First-principles data

formula  space group  system  theory  remark  net magnetic moment μ [μB/atom]
AlFe7  No. 225  -  r²SCAN  -  2.34
Ga8CuSc2  No. 123  -  r²SCAN  -  0.00
MnGe4S5  No. 79  ferromagnetic  SCAN+rVV10  -  0.50
ordered Ba2Mg0.5Zn0.5  No. 123  -  r²SCAN  -  0.00
FeIr5  P-62m  -  r²SCAN  -  0.00
EuNbF6  R-3m  -  r²SCAN  -  1.00
Fe5Mn2Ti  No. 139  +3% (001) biaxial strain, out-of-plane dimension fixed  GGA-PBEsol  doubtful: it relaxed to a cell whose proportions differ from the given one's by over 8%  0.66
ilmenite-type MnGeO3  R-3  -  r²SCAN  -  0.00
Yb6Cl13  No. 15  -  r²SCAN  -  0.05
FeCrO5P  No. 15  -  r2SCAN+U  -  0.00
NpPbCsCl6  No. 74  -  r2SCAN+U  -  0.00
CuNiSc6  No. 139  -  r²SCAN  -  0.00
SnMn5Br12  No. 12  -  r2SCAN+U+rVV10  -  0.28
L12 Fe3Ni  Pm-3m  -  r²SCAN  -  2.29
Rh5CoZr6  No. 71  -  r²SCAN  -  0.00
Al2Ti6C  -  slab cut parallel to the (111) plane, thickness t ≈ 14 Å (ordered-cell indices)  SOGGA  -  0.03